crystal	space group	theory	unit-cell volume (hexagonal axes, 72 atoms) [Å³]	volume per atom [Å³]
LiNGeO	No. 148	DFT-r2SCAN	961.7	13.36